HfCo3B [No. 221] was studied in MS2, where its volume of the conventional unit cell equals 54.99 Å³, its number of formula units Z equals 1 and its volume per atom equals 11.00 Å³. R-12 (CCl2F2) [No. 43] was studied in HSE06+D3, where its volume of the conventional unit cell (40 atoms) equals 823.2 Å³.